Calculated properties

Crystal, Space group, Method, Result
CuB2O4, "P4_2/mnm, #136", r²SCAN+U, unit cell volume 114.1 Å³; number of atoms in the cell 14
Sn2Zn4Co4SiGe, "Imm2, #44", GGA-PBEsol, volume of the unit cell (24 atoms) 364.3 Å³
Ba4Zr3TeO12, Im-3m, r²SCAN, volume of the unit cell (Z = 2) 606.8 Å³; volume per atom 15.17 Å³
InTaS2, "P-6m2, #187", GGA-PBEsol, volume of the unit cell 81.11 Å³; number of formula units Z 1
Ag3PdHf2, "P4mm, #99", r²SCAN+D3(BJ)+SOC, cell volume 105.8 Å³; number of atoms in the cell 6
hcp Mg, P63/mmc, GGA-PBEsol, unit cell volume (2 atoms) 45.05 Å³
AlHf6BSb, "P-6, #174", GGA-PBE, cell volume V (9 atoms) 175.6 Å³; volume per atom 19.51 Å³
4H-Ge, -, GGA-PBEsol, unit-cell volume (8 atoms) 185.3 Å³